orthorhombic CsAuMgTe₂ (space group Cmme, orthorhombic), under biaxial strain of +3% in the (010) plane by DFT-HSE06 (remark: without LO-TO splitting) -> highest optical phonon frequency at Γ 273 1/cm
Pm-3m BaZrO3(110) on P21/m PbTi3O7(100) by r²SCAN+rVV10 with HSE06 band edges -> valence band offset of BaZrO₃ with respect to PbTi₃O₇ -0.98 eV, conduction band offset of BaZrO₃ with respect to PbTi₃O₇ 0.41 eV
cubic ZrRu (110)/hexagonal GaN (112̄0) junction, fit 2 by r²SCAN+rVV10 (remark: this method failed a lab check: work of separation) -> work of separation per unit area 2.87 J m⁻²
LaRhGe2 (space group Cmcm) by DFT-r2SCAN -> zz component of the La electric-field-gradient tensor in its principal axis system 3.44 ×10²¹ V/m², asymmetry parameter η of the La EFG tensor 0.47, magnitude of CQ(La) 17.1 MHz, highest pure quadrupole resonance frequency of lanthanum 3.58 MHz, zz component of the Rh electric-field-gradient tensor in its principal axis system -2.38 ×10²¹ V/m², asymmetry parameter η of the Rh EFG tensor 0.49